Task: estimate the DFT-r2SCAN result for triclinic YMoON2 [P1].
Answer: cell volume V 476.8 Å³ and number of atoms in the cell 40

Task: estimate the DFT-PBE result for tetragonal PbSiC2 [P-4m2].
Answer: unit cell volume (4 atoms) 56.37 Å³

Task: estimate the DFT-r2SCAN result for Cs2MgCoAg2S4 [C222].
Answer: unit cell volume 533.6 Å³ and number of formula units Z 2

Task: estimate the r2SCAN+rVV10 result for ZnGaPS [R3m].
Answer: unit cell volume (hexagonal axes) 237.4 Å³, number of formula units Z 3 and volume per atom 19.78 Å³

Q: What does PBE0 give for trigonal Cu3Mg(OH)6Cl2 [P-3m1]?
A: The cell volume V (18 atoms) is 197.6 Å³ and the volume per atom is 10.98 Å³.

Q: What does DFT-r2SCAN give for monoclinic Fe2VTe4 [C2/m]?
A: The cell volume (Z = 2) is 363.7 Å³.

Task: estimate the Stillinger-Weber (force field) result for tetragonal CdS [P4_2/mnm].
Answer: cell volume (Z = 4) 218.5 Å³

Task: estimate the DFT-PBE result for zinc blende Si0.5Ge0.5.
Answer: unit cell volume (8 atoms) 177.0 Å³

Task: estimate the MACE-MPA-0 (machine-learned potential) result for ScPtPdZn [I-4m2].
Answer: volume of the conventional unit cell (Z = 2) 129.0 Å³ and volume per atom 16.13 Å³

Task: estimate the DFT-PBEsol result for cubic ZrNbF6 [Fm-3m].
Answer: conventional cell volume 565.0 Å³ and number of formula units Z 4

Task: estimate the HSE06+D3 result for trigonal Mg2Sc2S2Se3 [P-3m1].
Answer: cell volume (Z = 1) 221.7 Å³

Q: What does DFT-r2SCAN give for rhombohedral Gd4O5F2 [R-3m]?
A: The cell volume V (hexagonal axes) is 460.7 Å³ and the number of formula units Z is 3.

Task: estimate the DFT-PBE result for cubic Y5Mg3 [Im-3m].
Answer: volume of the unit cell (Z = 2) 460.8 Å³

Q: What does DFT-r2SCAN give for ZrBeSi [P63/mmc]?
A: The cell volume V is 87.19 Å³ and the number of atoms in the cell is 6.

Q: What does DFT-r2SCAN give for orthorhombic Mn4BeGaB4 [Pmmm]?
A: The cell volume (10 atoms) is 91.70 Å³ and the volume per atom is 9.170 Å³.

Task: estimate the PET-MAD-S 1.6+D3(BJ) (machine-learned potential) result for orthorhombic SrCa2F6 [Immm].
Answer: volume of the unit cell (18 atoms) 256.3 Å³ and volume per atom 14.24 Å³

Task: estimate the DFT-r2SCAN result for MgLa2MnO6 [R-3].
Answer: cell volume V (hexagonal axes, 30 atoms) 349.2 Å³ and volume per atom 11.64 Å³

Q: What does DFT-PBEsol give for tetragonal Zr2Pd2InP [I-42d]?
A: The volume of the conventional unit cell is 464.5 Å³ and the number of formula units Z is 4.

Q: What does BEEF-vdW give for Ta2Hf3VC3 [P3m1]?
A: The unit cell volume is 131.6 Å³ and the number of formula units Z is 1.

Q: What does DFT-r2SCAN give for triclinic Sr13Nd3Al8Ta8O48 [P1]?
A: The unit cell volume (Z = 1) is 944.8 Å³.

Q: What does DFT (LDA) give for cubic Nb3Au [Pm-3n]?
A: The unit-cell volume (Z = 2) is 135.9 Å³.

Q: What does DFT-PBEsol give for CrB4 [Immm]?
A: The unit cell volume is 72.92 Å³ and the number of atoms in the cell is 10.

Q: What does DFT-r2SCAN give for Mg9Rh6Pt4Al2 [I4/mmm]?
A: The unit cell volume (Z = 2) is 626.2 Å³.

Task: estimate the DFT-r2SCAN result for tetragonal Y2Ni3CuP4 [P-4m2].
Answer: volume of the conventional unit cell (Z = 1) 144.5 Å³